Simulation summary

PBEsol+U+V (U and V by linear response) run on Ta2MoO8 (#63), element: Mo finished: highest PBEsol+U+V on-site magnetic moment = 0.00 μ_B